DFT results

crystal	space group	system	functional	result	lab value
La2Ge2Bi	P4/mbm	-	r2SCAN+rVV10	⟨ε_2^inter⟩ (800–2500 nm) 35	-
Li2CaGeO4	I-42m	-	r2SCAN meta-GGA	single-crystal elastic constant C11 224 GPa; single-crystal elastic constant C12 51.5 GPa; single-crystal elastic constant C13 66.8 GPa; single-crystal elastic constant C33 92.1 GPa; single-crystal elastic constant C44 59.2 GPa; single-crystal elastic constant C66 41.8 GPa	-
CaZrO3	R3c	-	DFT (PBEsol)	wavenumber of the lowest-lying optical phonon at the Brillouin zone centre (negative if imaginary) 176.4 cm-1; ⟨ε_∞⟩ 4.526; static refractive index n(0) averaged over directions 2.127; n_e − n_o -0.044	CaZrO3 (orthorhombic perovskite, Pnma): refractive index = 2.05 (at 589 nm, least principal value)
YSeS	I4/mmm	-	r2SCAN meta-GGA	mean atomic volume 21.4 Å³ per atom	-
SrB4O7	Pmn2_1	-	r2SCAN meta-GGA	E_f -2.82 eV atom⁻¹	formation enthalpy = -3332.6 kJ/mol, or -2.8783 eV/atom (orthorhombic, 298 K)
Li2MgBr4	Cmmm	-	r2SCAN meta-GGA	number of electrons in occupied 4p states per Br atom 5.7; mean energy of the filled bromine 4p states measured from the valence band edge -1.31 eV	-
Cs3Sr2PaS6	C2/m	at a temperature of 300 K	r2SCAN+rVV10	intragranular κ_lat along the a axis (grain size 100 nm) 1.4 W/m·K; κ_L ∥ b (within one 100 nm grain) 1.3 W/m·K; lattice thermal conductivity along the c axis within a single 100 nm grain 1.1 W/m·K	-
C4H5BrN2O	P-1	pressure: 2 GPa	HSE12+SOC	calculated direct band gap 5.146 eV; direction-averaged hole mass m_h (harmonic mean) 2.420 m₀	-